- tetragonal Rh4ZrMg2Ge in P4/mmm, tetragonal: SevenNet-0 (machine-learned potential) volume of the unit cell 124.1 Å³, number of atoms in the cell 8
- TaNbN2 in C2: MACE-MPA-0 (machine-learned potential) volume of the unit cell 349.2 Å³, number of atoms in the cell 32
- MgYZn in P-62m: PBEsol cell volume (Z = 3) 197.6 Å³
- hexagonal Al3AgSc2 in P-6m2, hexagonal: r²SCAN volume of the conventional unit cell 110.8 Å³, number of formula units Z 1, volume per atom 18.47 Å³